Computed values

(ScxLu1−x)2O3 (x = 0.896) (Ia-3, no. 206), random solid solution by r2SCAN meta-GGA → heat of formation -3.85 eV atom⁻¹
ThPt3Si (I4mm, no. 107) by r2SCAN meta-GGA → heat of formation -1.19 eV atom⁻¹
Zr5Sb (C2/m, no. 12) by r2SCAN meta-GGA → heat of formation -0.29 eV atom⁻¹
C6H3FeN2O5 (C2/c) by r²SCAN+rVV10 → heat of formation -0.62 eV atom⁻¹
Ta3Mo4 (R3m) by DFT-LDA (remark: doubtful: it includes the strain energy of another functional's geometry) → heat of formation -0.12 eV atom⁻¹
SnP4 (P2_1/c, no. 14) by r2SCAN meta-GGA → heat of formation 0.08 eV atom⁻¹
jeppeite (potassium hexatitanate) by optB86b-vdW → heat of formation -3.12 eV atom⁻¹
Na10LiCuAs4 (P2/m, no. 10) by optPBE-vdW (remark: doubtful: it includes the strain energy of another functional's geometry) → heat of formation -0.43 eV atom⁻¹